Simulation summary

a-Al<sub>2</sub>O<sub>3</sub> with a Hf<sub>3</sub>Pb metal gate | r2SCAN (remark: a learned potential made the glass) | workfunction of the detached gate metal 3.71 eV | unrelaxed work of adhesion 1.57 J/m^2
Ca<sub>6</sub>Sn<sub>2</sub>Ge [P-62m, hexagonal] | r2SCAN | electric field gradient V<sub>zz</sub> at Sn 3.04 ×10²¹ V/m² | electric field gradient asymmetry η at the tin nucleus 0.00 | electric field gradient V<sub>zz</sub> at Ge -6.71 ×10²¹ V/m² | electric field gradient asymmetry η at the germanium nucleus 0.00 | size of the Ge NMR quadrupolar coupling C<sub>Q</sub> 31.8 MHz | maximum germanium nuclear quadrupole resonance (NQR) frequency 5.30 MHz
Ca(AsF<sub>6</sub>)<sub>2</sub> [I-42d, tetragonal] | r2SCAN | largest linear electro-optic coefficient 0.41 pm/V | maximum n³r 1.02 pm/V | largest electro-optic n³r normalised to the permittivity along the field 0.27 pm/V
Ni<sub>2</sub>Fe<sub>3</sub>Cr(PO<sub>4</sub>)<sub>6</sub> [R3, rhombohedral] | r2SCAN+U | spin splitting between the valence band edges 0.07 eV | CBM offset between the two spin channels 2.01 eV
U<sub>2</sub>CuAu<sub>3</sub> [Fmmm, orthorhombic] | r2SCAN | volume 19.9 Å³/atom
CoPdAgIn [Pmmm] | CHGNet 0.3.0 (machine-learned potential) (remark: doubtful: it relaxed to a cell whose proportions differ from the given one's by over 8%) | volume 16.2 Å³/atom
CsSb2 [C2/m] | r2SCAN+rVV10 | ⟨q<sub>Bader</sub>⟩(Cs) 0.71 e | ⟨q<sub>Bader</sub>⟩(Sb) -0.35 e
VMo<sub>3</sub> [P4/mmm, tetragonal] | HSE12 | softest optical mode frequency at q = 0 (negative if unstable) 186.9 1/cm
SiSbTe3 [R-3], sheet, 2 layers | optPBE-vdW | cleaving energy 0.29 J/m^2
KNa2HfCl8 [P2/m] | HSE06 | computed minimum direct energy gap 1.71 eV | computed band gap including spin-orbit coupling 1.74 eV
La<sub>3</sub>MgAlS<sub>7</sub> [P6<sub>3</sub>, hexagonal], electron carriers | r2SCAN with spin–orbit coupling | maximum PF/τ at 300 K 5.9 ×10¹⁰ W/(m K² s) | maximum PF/τ at 600 K 9.6 ×10¹⁰ W/(m K² s) | maximum PF/τ at 900 K 11 ×10¹⁰ W/(m K² s)
Ti<sub>6</sub>GeSb<sub>2</sub> [P-62m, hexagonal] | r2SCAN | elastic stiffness constant C<sub>11</sub> 215 GPa | elastic stiffness constant C<sub>12</sub> 107 GPa | elastic stiffness constant C<sub>13</sub> 80.3 GPa | elastic stiffness constant C<sub>33</sub> 186 GPa | elastic stiffness constant C<sub>44</sub> 67.3 GPa
BP(110)/BaZnOS(110) interface | r2SCAN+rVV10 with HSE06 band edges | E<sub>v</sub>(film) - E<sub>v</sub>(substrate) 1.40 eV | E<sub>c</sub>(film) - E<sub>c</sub>(substrate) -0.03 eV
FeIr4ZnGa2 [P4/mmm] | HSE06 | net magnetization 0.56 μB per atom
Ra<sub>2</sub>PuAmO<sub>6</sub> [Fm-3m, cubic] | r2SCAN | volume 17.5 Å³/atom
C40 TiSi2 [P6222], (22-43) surface | PBEsol | vacuum work function 4.18 eV [lab value: TiSi2 (Fddd): work function 3.95 eV]